{"compound": "Sc4InAl", "space_group": "Amm2", "method": "r2SCAN meta-GGA", "unit cell volume [Å³]": 266.1, "number of atoms in the cell": 12}
{"compound": "La6In2CO", "space_group": "Fm-3m", "method": "r2SCAN meta-GGA", "unit cell volume (Z = 4) [Å³]": 1106}
{"compound": "MgTa2O6 (magnesium ditantalate)", "space_group": "P4_2/mnm", "method": "PBE0", "unit cell volume (18 atoms) [Å³]": 204.8}
{"compound": "KAgY2Se4", "space_group": "Imma", "method": "r2SCAN meta-GGA", "unit cell volume (32 atoms) [Å³]": 846.7}
{"compound": "Ta12Nb12In7C12", "space_group": "R3m", "method": "r2SCAN meta-GGA", "unit cell volume (hexagonal axes, 129 atoms) [Å³]": 1940}
{"compound": "L12 Cu3Al", "space_group": "Pm-3m", "method": "LAK", "unit cell volume (4 atoms) [Å³]": 50.73, "volume per atom [Å³]": 12.68}
{"compound": "YGaAl2N4", "space_group": "Pmm2", "method": "r2SCAN meta-GGA", "unit cell volume [Å³]": 98.49, "number of formula units Z": 1}
{"compound": "Sc6Zr3SO2", "space_group": "C2/m", "method": "r2SCAN meta-GGA", "unit cell volume (Z = 2) [Å³]": 457.2}
{"compound": "Cd3ZnSn4As8", "space_group": "P-4", "method": "rev-vdW-DF2", "unit cell volume [Å³]": 448.0, "number of formula units Z": 1}
{"compound": "MgZr2Ti", "space_group": "P4/mmm", "method": "OFR2", "unit cell volume [Å³]": 84.49, "number of atoms in the cell": 4}
{"compound": "Ag4Sn", "space_group": "I4/m", "method": "DFT (PBEsol)", "unit cell volume [Å³]": 178.0, "number of formula units Z": 2}
{"compound": "AlCu2InO4", "space_group": "C2/m", "method": "MACE-MPA-0 (machine-learned potential)", "unit cell volume [Å³]": 196.9, "number of formula units Z": 2}
{"compound": "Sr4Hf3SnO12", "space_group": "P-1", "method": "r2SCAN meta-GGA", "unit cell volume [Å³]": 271.0, "number of formula units Z": 1}
{"compound": "Tl2Cu2SnBr6", "space_group": "C2/m", "method": "r²SCAN+rVV10", "unit cell volume [Å³]": 683.8, "number of atoms in the cell": 22}
{"compound": "NaI (sodium iodide)", "space_group": "Fm-3m", "method": "DFT (PBE)", "unit cell volume (8 atoms) [Å³]": 278.5}
{"compound": "RbCoO2", "space_group": "P6_3/mmc", "method": "DFT (PBEsol)", "unit cell volume [Å³]": 93.86, "number of atoms in the cell": 8}
{"compound": "SnGe3", "space_group": "P-4m2", "method": "WC", "unit cell volume [Å³]": 103.0, "number of formula units Z": 1}
{"compound": "InGe3C3N", "space_group": "Pm", "method": "r2SCAN meta-GGA", "unit cell volume (8 atoms) [Å³]": 101.9}
{"compound": "TaIrCo2", "space_group": "P4/mmm", "method": "PET-OMat-S (machine-learned potential)", "unit cell volume (Z = 1) [Å³]": 52.52}
{"compound": "La4PoO4Se", "space_group": "P4/mmm", "method": "r²SCAN+rVV10", "unit cell volume (Z = 1) [Å³]": 216.1}
{"compound": "K2TaNbO6", "space_group": "R3", "method": "PET-OMAD-S (machine-learned potential)", "unit cell volume (hexagonal axes) [Å³]": 452.0, "number of formula units Z": 3}
{"compound": "WPd2Au2", "space_group": "Cm", "method": "EAM (force field)", "unit cell volume [Å³]": 164.5, "number of atoms in the cell": 10}
{"compound": "Li2HgSiO4", "space_group": "Pmn2_1", "method": "r2SCAN meta-GGA", "unit cell volume (16 atoms) [Å³]": 178.6}
{"compound": "BiScAl2O6", "space_group": "I-42m", "method": "DFT (PBE)", "unit cell volume [Å³]": 207.7, "number of atoms in the cell": 20}